DFT results

compound  symmetry  method  mean AM spin splitting at the HSE06 level [eV]
LuBiMn2Si2O10  No. 5  HSE  0.049